Simulation summary

[HSE06] C26H32N2O2 (P1): theoretical minimum direct band gap = 3.25 eV, theoretical SOC-corrected band gap = 3.25 eV
[r2SCAN+rVV10] La8PtSe4S3 (R-3m) (remark: metallic, and in good metals electrons carry most of the heat): K/μ = 1.98, longitudinal elastic wave velocity (v_l) = 4.41 km/s, shear sound velocity = 2.42 km/s, mean sound velocity v_m = 2.70 km/s, Debye temperature = 268 K, minimum phonon thermal conductivity = 0.57 W/(m K)
[r2SCAN+rVV10] Rb3USn2S6 (C2/m): size of the spin moment per uranium atom with spin-orbit interaction included = 1.12 Bohr magnetons
[HSE06] MgAg2SnSe4 (I-4), Bi-for-Sn substitution (Bi_Sn), 1 in every 4 substituted (remark: doubtful: it includes the strain energy of another functional's geometry): energy of substitution = 1.48 eV
[r²SCAN] Y3Mg3RhAu2 (P-62m): unscreened Drude ħω_p = 3.43 eV, lowest principal unscreened plasma frequency = 2.67 eV, energy of the lowest-lying plasmon = 5.04 eV, plasmonic quality factor −ε_1/ε_2 at 633 nm = 0.35, solar absorptance at zero transmittance = 37 %, light transmittance τ_v of a 10 nm layer = 33 %
[r²SCAN] SrIrF6 (R-3): electron mass m* in the basal (ab) plane = 22 m0, conduction-band effective mass along c = 11 m0
[rMS-RPBEl] Al4P3Sb (P3m1): formation enthalpy = -0.47 eV/atom
[r²SCAN] La2Pd4In5 (Fmmm): ħω_p = 3.51 eV, square root of the mean-square Fermi velocity = 5.50 ×10⁵ m/s, bulk resistivity × electron mean free path = 23.2 ×10⁻¹⁶ Ω m², smallest intraband plasma frequency = 2.63 eV, largest intraband plasma frequency = 3.97 eV, best-axis ρλ = 19.1 ×10⁻¹⁶ Ω m²
[r2SCAN+rVV10] AlP (110) (F-43m) covered by Al (110) (Fm-3m): smallest cross-interface atomic separation = 2.34 Å, interface dipole potential step ΔV = -0.43 eV
[r²SCAN] LaYPdPt (Amm2): cell volume per atom = 23.8 Å^3/atom
[r2SCAN+U] Ca2BiFeO6 (C2/m): O 2p PDOS per atom integrated over occupied states = 5.2, VBM-referenced center of mass of the occupied O 2p partial DOS = -2.38 eV
[r²SCAN] Y3ONS2 (C2/m): bulk modulus B_0 = 90 GPa
[r2SCAN+rVV10 with HSE06 band edges] MgHgSe2 (P-4m2), Li-for-Hg substitution (Li_Hg), at the allowed chemical potentials that minimize its formation energy: defect formation energy of the +1 charge state for E_F at the valence band edge = 0.69 eV, defect formation energy of the -1 charge state for E_F at the valence band edge = 1.13 eV
[r²SCAN] BaCu2Ga (R-3m): electric field gradient V_zz at Ba = -17.5 ×10²¹ V/m², EFG asymmetry parameter η at the Ba site = 0.00, abs(C_Q) for Ba = 99.8 MHz, highest Ba NQR frequency = 49.9 MHz, electric field gradient V_zz at Cu = 6.43 ×10²¹ V/m², EFG asymmetry parameter η at the Cu site = 0.00
[r2SCAN with HSE06 band edges] Cu2ZnIn2S5 (Cm), Al on Zn's site, in the growth that favours it most: defect formation energy E^f for a mid-gap Fermi level = 0.19 eV
[r²SCAN] SmRh2B2C (I4/mmm): real part of the dielectric constant at a wavelength of 633 nm = 3.9, imaginary relative permittivity (2nk) at 633 nm = 17
[r²SCAN] Na2SnCl5F (Cm) (remark: doubtful: the cell and its end members may not have kept one structure): formation energy referenced to the P-31m phases of Na2SnF6 and Na2SnCl6 = 12.59 meV/atom
[r²SCAN] Sr3Pt4Ga4 (Immm): ħω_p = 4.42 eV, square root of the mean-square Fermi velocity = 5.84 ×10⁵ m/s, bulk resistivity × electron mean free path = 15.4 ×10⁻¹⁶ Ω m², smallest intraband plasma frequency = 4.05 eV, largest intraband plasma frequency = 4.94 eV, best-axis ρλ = 12.2 ×10⁻¹⁶ Ω m²
[r2SCAN+rVV10] RbVP2S7 (C2): hole effective mass along a direction 6° from [101] = 4.3 m0, hole eff. mass (b direction) = 6.5 m0, hole effective mass along a direction 10° from [10−1] = 8.9 m0
[HSE06] Cd2ZnSeTe2 (I-4m2): lowest zone-centre optic mode frequency (negative when imaginary) = 43.26 cm-1
[r2SCAN+rVV10] CsRbGeTeS2 (C2/m): Cs 5p PDOS per atom integrated over occupied states = 6.0, VBM-referenced center of mass of the occupied Cs 5p partial DOS = -8.00 eV, Rb 4p PDOS per atom integrated over occupied states = 6.0, VBM-referenced center of mass of the occupied Rb 4p partial DOS = -10.65 eV, Ge 4s PDOS per atom integrated over occupied states = 1.2, VBM-referenced center of mass of the occupied Ge 4s partial DOS = -9.63 eV
[r2SCAN+rVV10] Y6As2Te3Se (C2/m): 450 nm reflectance = 24 %, 550 nm reflectance = 22 %, 633 nm reflectance = 19 %, 650 nm reflectance = 20 %
[HSE06] Sr6Zn3In2Sn2Se16 (I213): theoretical energy gap = 2.59 eV
[r²SCAN] Ag2GaAlS4(101) (I-4), S termination above Ga and, on the other side, Ag termination above S, Ag, S and Al: mean surface energy γ = 0.47 J/m², position of filled surface states above the valence band edge = 0.13 eV, average tensile surface stress (τ_11 + τ_22)/2 = -0.1 N/m